Task: estimate the r²SCAN result for TbZnSbO [P4/nmm] (remark: 4f moments left out).
Answer: total spin moment 0.00 μB per formula unit

Q: What does HISS give for SrPdMnGe2 [F222] (remark: another spin order may be lower)?
A: The total spin moment is 4.42 μB per formula unit.

Task: estimate the r²SCAN result for TlReF6 [R-3m] (remark: the magnetic order is undecided).
Answer: total spin moment 2.0 μB per formula unit

Q: What does r²SCAN give for Nb3Co2PtSi3 [P3m1] (remark: another spin order may be lower)?
A: The total spin moment is 1.00 μB per formula unit.

Q: What does GGA-PBE give for Ba2Au2Te2S [R-3m]?
A: The total spin moment is 0.00 μB per formula unit.

Task: estimate the r²SCAN result for ScNiIn [Pmma].
Answer: total spin moment 0.00 μB per formula unit

Q: What does r2SCAN+U give for TiO2 [P-31m]?
A: The total spin moment is 0.00 μB per formula unit.

Task: estimate the r2SCAN+rVV10 result for PbZr3O2 [P63/mmc].
Answer: total spin moment 0.00 μB per formula unit

Task: estimate the HSE06+D3 result for CuInI2 [I-42d].
Answer: total spin moment 0.00 μB per formula unit

Q: What does r²SCAN give for Co8Ag [I4/mmm] (remark: another spin order may be lower)?
A: The total spin moment is 15.04 μB per formula unit.

Q: What does r²SCAN give for TaNbSi [Fmmm]?
A: The total spin moment is 0.00 μB per formula unit.

Task: estimate the r²SCAN result for Ca2CuAlAs2Se [P2/m].
Answer: total spin moment 0.00 μB per formula unit

Task: estimate the DFT-LDA result for Sr2NiWO6 [P4/mcc] (remark: not the ground state).
Answer: total spin moment 1.03 μB per formula unit

Q: What does r²SCAN give for PdPtCu [P2/m]?
A: The total spin moment is 0.00 μB per formula unit.

Task: estimate the GGA-PBE result for CoNi6Al [P4/mmm].
Answer: total spin moment 4.54 μB per formula unit

Task: estimate the r2SCAN+rVV10 result for Ta9O21(PO4) [I-4].
Answer: total spin moment 0.00 μB per formula unit